{"formula": "Sm₃WO₆(BO₃)", "sg": "P6₃", "xc": "DFT-r2SCAN", "B/G": 2.19, "vl [km s⁻¹]": 5.46, "S-wave velocity VS [km s⁻¹]": 2.91, "Debye velocity [km s⁻¹]": 3.25, "Debye temperature [K]": 417, "theoretical minimum κL [W/m·K]": 1.2}
{"formula": "Ni(N₂H₄)₃(NO₃)₂", "sg": "P3̄c1", "xc": "r²SCAN+rVV10", "B/G": 4.16, "vl [km s⁻¹]": 5.06, "S-wave velocity VS [km s⁻¹]": 2.16, "Debye velocity [km s⁻¹]": 2.44, "Debye temperature [K]": 368, "theoretical minimum κL [W/m·K]": 1.3}
{"formula": "Ba₃MgRhO₆", "sg": "R3̄c", "xc": "DFT-r2SCAN", "B/G": 2.18, "vl [km s⁻¹]": 5.26, "S-wave velocity VS [km s⁻¹]": 2.81, "Debye velocity [km s⁻¹]": 3.13, "Debye temperature [K]": 376, "theoretical minimum κL [W/m·K]": 0.98}
{"formula": "Dy(HCO₂)₃", "sg": "R3m", "xc": "DFT-r2SCAN", "B/G": 2.42, "vl [km s⁻¹]": 6.02, "S-wave velocity VS [km s⁻¹]": 3.11, "Debye velocity [km s⁻¹]": 3.48, "Debye temperature [K]": 492, "theoretical minimum κL [W/m·K]": 1.5}
{"formula": "ordered SrPt₂Ga₁.₅Al₀.₅", "sg": "P4̄m2", "xc": "DFT-r2SCAN", "remark": "metallic, and in good metals electrons carry most of the heat", "B/G": 6.39, "vl [km s⁻¹]": 3.37, "S-wave velocity VS [km s⁻¹]": 1.21, "Debye velocity [km s⁻¹]": 1.38, "Debye temperature [K]": 152, "theoretical minimum κL [W/m·K]": 0.44}
{"formula": "La₃BiS₆", "sg": "R3̄", "xc": "r²SCAN+rVV10", "B/G": 3.53, "vl [km s⁻¹]": 4.28, "S-wave velocity VS [km s⁻¹]": 1.94, "Debye velocity [km s⁻¹]": 2.19, "Debye temperature [K]": 211, "theoretical minimum κL [W/m·K]": 0.48}
{"formula": "Zr₂Ni₉Al", "sg": "P4/mmm", "xc": "DFT-r2SCAN", "remark": "metallic, and in good metals electrons carry most of the heat", "B/G": 2.14, "vl [km s⁻¹]": 6.09, "S-wave velocity VS [km s⁻¹]": 3.27, "Debye velocity [km s⁻¹]": 3.65, "Debye temperature [K]": 472, "theoretical minimum κL [W/m·K]": 1.3}
{"formula": "Y3GaO6", "sg": "Cmc21", "xc": "DFT-r2SCAN", "B/G": 2.20, "vl [km s⁻¹]": 6.67, "S-wave velocity VS [km s⁻¹]": 3.55, "Debye velocity [km s⁻¹]": 3.96, "Debye temperature [K]": 499, "theoretical minimum κL [W/m·K]": 1.4}
{"formula": "Ti4Mo2C3P3", "sg": "C2/c", "xc": "DFT-r2SCAN", "remark": "metallic, and in good metals electrons carry most of the heat", "B/G": 1.47, "vl [km s⁻¹]": 8.51, "S-wave velocity VS [km s⁻¹]": 5.09, "Debye velocity [km s⁻¹]": 5.63, "Debye temperature [K]": 722, "theoretical minimum κL [W/m·K]": 1.9}
{"formula": "Nb6CuGa", "sg": "Pm-3", "xc": "DFT-r2SCAN", "remark": "metallic, and in good metals electrons carry most of the heat", "B/G": 2.85, "vl [km s⁻¹]": 5.49, "S-wave velocity VS [km s⁻¹]": 2.69, "Debye velocity [km s⁻¹]": 3.02, "Debye temperature [K]": 350, "theoretical minimum κL [W/m·K]": 0.92}
{"formula": "Cu₄O(PO₄)₂", "sg": "Pnma", "xc": "DFT-r2SCAN", "B/G": 2.48, "vl [km s⁻¹]": 6.12, "S-wave velocity VS [km s⁻¹]": 3.13, "Debye velocity [km s⁻¹]": 3.51, "Debye temperature [K]": 465, "theoretical minimum κL [W/m·K]": 1.4}
{"formula": "C₈H₁₆CuN₈Ni", "sg": "P1̄", "xc": "r²SCAN+rVV10", "B/G": 2.06, "vl [km s⁻¹]": 3.65, "S-wave velocity VS [km s⁻¹]": 1.98, "Debye velocity [km s⁻¹]": 2.21, "Debye temperature [K]": 313, "theoretical minimum κL [W/m·K]": 0.96}
{"formula": "CsCuC₂", "sg": "P4₂/mmc", "xc": "DFT-r2SCAN", "B/G": 2.49, "vl [km s⁻¹]": 3.74, "S-wave velocity VS [km s⁻¹]": 1.91, "Debye velocity [km s⁻¹]": 2.14, "Debye temperature [K]": 210, "theoretical minimum κL [W/m·K]": 0.46}
{"formula": "Sr2V2O7", "sg": "C2/m", "xc": "DFT-r2SCAN", "B/G": 2.83, "vl [km s⁻¹]": 5.16, "S-wave velocity VS [km s⁻¹]": 2.53, "Debye velocity [km s⁻¹]": 2.84, "Debye temperature [K]": 332, "theoretical minimum κL [W/m·K]": 0.88}
{"formula": "C₁₆H₁₆CdN₆O₈", "sg": "P1̄", "xc": "r²SCAN+rVV10", "B/G": 2.60, "vl [km s⁻¹]": 4.45, "S-wave velocity VS [km s⁻¹]": 2.24, "Debye velocity [km s⁻¹]": 2.52, "Debye temperature [K]": 359, "theoretical minimum κL [W/m·K]": 1.1}
{"formula": "Hf₂VB₂", "sg": "P4/mbm", "xc": "DFT-r2SCAN", "remark": "metallic, and in good metals electrons carry most of the heat", "B/G": 1.27, "vl [km s⁻¹]": 5.96, "S-wave velocity VS [km s⁻¹]": 3.69, "Debye velocity [km s⁻¹]": 4.07, "Debye temperature [K]": 513, "theoretical minimum κL [W/m·K]": 1.3}